Computed values

Task: estimate the r2SCAN+rVV10 result for BaAl2As2 (space group P2_1/c).
Answer: shear modulus 28.4 GPa, Young's modulus 70.4 GPa, Poisson ratio 0.24, density 4.39 g/cm³, hydrostatic bulk modulus 44.3 GPa and universal anisotropy index 0.99

Q: What does r2SCAN give for La2Pd4ZnAs3 (space group P-4m2)?
A: The shear modulus is 34.3 GPa, the Young's modulus is 93.5 GPa, the Poisson ratio is 0.36, the density is 8.51 g/cm³, the hydrostatic bulk modulus is 113 GPa and the universal anisotropy index is 0.54.

Task: estimate the r2SCAN+rVV10 result for TeSe2O6 (space group P2_1).
Answer: shear modulus 22 GPa and Young's modulus 54 GPa

Q: What does r2SCAN give for AgCrZrS4 (space group Cm)?
A: The shear modulus is 20.8 GPa, the Young's modulus is 55.2 GPa, the Poisson ratio is 0.33, the density is 4.42 g/cm³, the hydrostatic bulk modulus is 48.0 GPa and the universal anisotropy index is 5.2.

Task: estimate the r2SCAN result for BaCu3Ga2 (space group Cmcm).
Answer: shear modulus 33 GPa and Young's modulus 86 GPa

Task: estimate the r2SCAN result for MgSn (space group R-3m).
Answer: shear modulus 23.5 GPa, Young's modulus 60.8 GPa, Poisson ratio 0.29, density 4.95 g/cm³, hydrostatic bulk modulus 48.4 GPa and universal anisotropy index 1.1

Task: estimate the r2SCAN result for Ca3LaNi8 (space group R3m).
Answer: shear modulus 37.5 GPa, Young's modulus 100 GPa, Poisson ratio 0.33, density 6.59 g/cm³, hydrostatic bulk modulus 101 GPa and universal anisotropy index 0.28

Task: estimate the r2SCAN+rVV10 result for BaAg2SnSe2S2 (space group C2).
Answer: shear modulus 16.0 GPa, Young's modulus 42.2 GPa, Poisson ratio 0.32, density 5.49 g/cm³, hydrostatic bulk modulus 36.7 GPa and universal anisotropy index 0.61

Task: estimate the r2SCAN+rVV10 result for PNF2 (space group Cmc2_1).
Answer: shear modulus 8.2 GPa, Young's modulus 21.4 GPa, Poisson ratio 0.30, density 2.61 g/cm³, hydrostatic bulk modulus 15.8 GPa and universal anisotropy index 6.2
Measurements on PNF2 (monoclinic, high-temperature form, P21/c) find a density of 2.18 g/cm³ (X-ray).

Q: What does r2SCAN give for Ir2SnSb4Te (space group Pnnm)?
A: The shear modulus is 65 GPa and the Young's modulus is 162 GPa.

Task: estimate the r2SCAN result for Sc2CuAs2 (space group P63/mmc).
Answer: shear modulus 57.6 GPa, Young's modulus 145 GPa, Poisson ratio 0.26, density 5.55 g/cm³, hydrostatic bulk modulus 98.3 GPa and universal anisotropy index 0.18

Q: What does r2SCAN give for LiMgPdAl (space group F-43m)?
A: The shear modulus is 46 GPa and the Young's modulus is 117 GPa.

Q: What does r2SCAN give for Fe2TiO5 (space group C2/c)?
A: The shear modulus is 87 GPa and the Young's modulus is 228 GPa.

Task: estimate the r2SCAN+rVV10 result for SrCuScTe3 (space group Cmcm).
Answer: shear modulus 22 GPa and Young's modulus 57 GPa

Q: What does r2SCAN give for LaNiZn (space group P-62m)?
A: The shear modulus is 23.4 GPa, the Young's modulus is 63.5 GPa, the Poisson ratio is 0.36, the density is 7.38 g/cm³, the hydrostatic bulk modulus is 72.9 GPa and the universal anisotropy index is 0.74.

Task: estimate the r2SCAN result for LaPdPtGe2 (space group P4/nmm).
Answer: shear modulus 45.4 GPa, Young's modulus 122 GPa, Poisson ratio 0.34, density 9.99 g/cm³, hydrostatic bulk modulus 129 GPa and universal anisotropy index 0.44